Computed values

Within r²SCAN+rVV10, Fm-3m NiSi2(111) on P4/nmm CuMnAs(100) is found to have a W_sep of 2.13 J m⁻², a minimum distance across the interface d_min of 2.48 angstrom and a contact potential difference Φ(NiSi₂) − Φ(CuMnAs) of 0.27 eV.
cubic ZnS (100) on top of tetragonal Ba₄Sb₂O (001) was studied in r²SCAN+rVV10, where its W_sep equals 1.44 J m⁻², its minimum distance across the interface d_min equals 2.53 angstrom and its interface dipole equals 0.80 eV.
Fm-3m Al(111) on P63/mmc MnTe(10-12) was studied in r²SCAN+rVV10 (remark: this method failed a lab check: work of separation), where its W_sep equals 0.753 J m⁻².
Within r²SCAN+rVV10, P6/mmm LaGa2(10-12) on Pm-3m NbRh3(100) is found to have a W_sep of 3.76 J m⁻², a minimum distance across the interface d_min of 2.44 angstrom and a contact potential difference Φ(LaGa₂) − Φ(NbRh₃) of -0.58 eV.
orthorhombic CaH₂ (001) on top of cubic InP (100) was studied in r²SCAN+rVV10, where its W_sep equals 1.16 J m⁻², its minimum distance across the interface d_min equals 1.95 angstrom and its interface dipole equals -1.64 eV.
Within r²SCAN+rVV10, β-SiB₃ (100) on top of cubic SrSe (100) is found to have a W_sep of 1.06 J m⁻², a minimum distance across the interface d_min of 2.22 angstrom and an interface dipole of 2.62 eV.
Within r²SCAN+rVV10, Pmn21 Cu2MgSiSe4(110) on Fm-3m CaO(100) is found to have a W_sep of 0.547 J m⁻², a minimum distance across the interface d_min of 1.96 angstrom and an interface dipole of 1.66 eV.
Within r²SCAN+rVV10, B2 PrHg (100) on top of B1 LiF (100) (remark: this method failed a lab check: work of separation) is found to have a W_sep of 0.309 J m⁻².
C11b TaNi₂ (110) on top of rhombohedral RbYS₂ (101̄4) was studied in r²SCAN+rVV10 (remark: this method failed a lab check: work of separation), where its W_sep equals 1.40 J m⁻².
Within r²SCAN+rVV10, cubic GaN (110) on top of orthorhombic YFeO₃ (001) is found to have a W_sep of 2.35 J m⁻², a minimum distance across the interface d_min of 1.87 angstrom and an interface dipole of 0.90 eV.
hexagonal SrAgP (0001) on top of hexagonal Al₅C₃N (0001) was studied in r²SCAN+rVV10, where its W_sep equals 0.546 J m⁻², its minimum distance across the interface d_min equals 2.90 angstrom and its interface dipole equals -0.720 eV.
tetragonal Sn (100) on top of hexagonal Be (0001), fit 2 was studied in r²SCAN+rVV10, where its W_sep equals 1.27 J m⁻², its minimum distance across the interface d_min equals 2.58 angstrom and its contact potential difference Φ(Sn) − Φ(Be) equals -1.37 eV.
cubic HfN (100) on top of tetragonal HgCdTe₂ (001) [zincblende (100)] was studied in r²SCAN+rVV10 (remark: this method failed a lab check: work of separation), where its W_sep equals 1.35 J m⁻².
Within r²SCAN+rVV10, hexagonal Co (101̄0) on top of rhombohedral KYS₂ (101̄1) (remark: this method failed a lab check: work of separation) is found to have a W_sep of 1.10 J m⁻².
Within r²SCAN+rVV10, R-3m Ti8C5(01-12) on P-4m2 AlInAs2(100) [zincblende (110)] (remark: this method failed a lab check: work of separation) is found to have a W_sep of 2.29 J m⁻².
Within r²SCAN+rVV10, β-Ta₂N (101̄0) on top of Mn5Si3-type Ti₅Si₃ (101̄0) is found to have a W_sep of 4.69 J m⁻², a minimum distance across the interface d_min of 2.05 angstrom and a contact potential difference Φ(Ta₂N) − Φ(Ti₅Si₃) of 0.602 eV.